Computed values

1. Cu<sub>2</sub>GeTe<sub>2</sub>Se in Cmc2<sub>1</sub>: r²SCAN+rVV10 V/N 24.6 Å³ per atom
2. YZrAl in P4/nmm: DFT-r2SCAN DOS within ~0.2 eV of E<sub>F</sub> 0.929 states/eV per atom, direction-averaged Drude plasma frequency 2.877 eV, intraband plasma frequency ω<sub>p</sub> (E ∥ ab) 2.972 eV, c-axis Drude plasma frequency 2.677 eV, product of resistivity and electron mean free path, averaged over directions 19.12 10⁻¹⁶ Ω m², basal-plane ρλ 18.57 10⁻¹⁶ Ω m²
3. CaTaO<sub>2</sub>N in Pmc2<sub>1</sub>: r²SCAN+D4 formation energy from the elements -2.72 eV per atom
4. RbMgMnTe<sub>3</sub> in P2<sub>1</sub>/m: r²SCAN+rVV10 hull distance 72 meV atom⁻¹, crystal binding energy relative to isolated atoms 3.13 eV per atom, density 4.49 g/cm³, ΔH<sub>f</sub> (incl. SOC) -0.852 eV per atom
5. chalcopyrite CdGeP<sub>2</sub> in I-42d, mobile holes (h⁺): HSE06 + spin-orbit coupling (S²σ/τ)_max at room temperature subject to abs(S) ≥ 100 μV/K 8.4 ×10¹⁰ W/(m K² s), (S²σ/τ)_max at T = 600 K subject to abs(S) ≥ 100 μV/K 36 ×10¹⁰ W/(m K² s)
6. amorphous O<sub>66.67</sub>Zr<sub>33.33</sub>, Sn-on-Zr substitution (Sn<sub>Zr</sub>), mean over sites, Fermi level at the valence band's top, against grey Sn and ω-Zr: DFT-r2SCAN (remark: the same calculation in HSE06 failed its lab check; a learned potential made the glass) formation energy E^f[X^q] at q = +1 5.71 eV, formation energy E^f[X^q] at q = 0 5.90 eV, formation energy E^f[X^q] at q = -1 9.46 eV, formation energy E^f[X^q] at q = -2 11.91 eV
7. Sc<sub>6</sub>PtP<sub>2</sub>S<sub>3</sub> in C2/m: DFT-r2SCAN main component V<sub>zz</sub> of the EFG tensor at P -0.24 ×10²¹ V/m², η of the EFG at P 0.62
8. Cs<sub>2</sub>K<sub>3</sub>H<sub>5</sub> in C2/m: r²SCAN+rVV10 formation energy from the elements -0.29 eV per atom
9. BaCaCo<sub>2</sub>Fe<sub>2</sub>O<sub>7</sub> in P1: r²SCAN+U bulk-to-shear modulus ratio 2.85, longitudinal wave speed c<sub>L</sub> 5.60 km/s, S-wave velocity V<sub>S</sub> 2.74 km/s, average speed of sound 3.07 km/s, Debye temp. 380 K, minimum phonon thermal conductivity 1.1 W/m·K
10. Pt<sub>8</sub>B<sub>2</sub>P in C2/m: DFT-r2SCAN shear elastic modulus 51.6 GPa, tensile modulus 142 GPa, Poisson coefficient 0.38, density 17.1 g/cm³, bulk modulus B 192 GPa, universal anisotropy factor A<sub>U</sub> 3.9
11. Rb<sub>2</sub>PuTa<sub>2</sub>O<sub>7</sub> in I4/mmm: r²SCAN+U formation energy from the elements -2.98 eV per atom
12. Ag3SeF8 in C222, (111) surface, ending in F over Ag: DFT-r2SCAN work function φ 6.20 eV